Simulation summary

crystal  space group  system  theory  result
MnOsSi₂  P2₁, No. 4  P = 3 GPa  PBEsol+DMFT  long-time d-shell moment in the paramagnet (maximum over sites) 0.655 Bohr magnetons; largest instantaneous d-shell magnetic moment 1.937 Bohr magnetons; ratio of the quasiparticle effective mass to the band mass 1.571
NbF4  I4/mmm  +3% biaxial strain in the (001) plane  PBEsol+DMFT  long-time d-shell moment in the paramagnet (maximum over sites) 0.960 Bohr magnetons; largest instantaneous d-shell magnetic moment 1.358 Bohr magnetons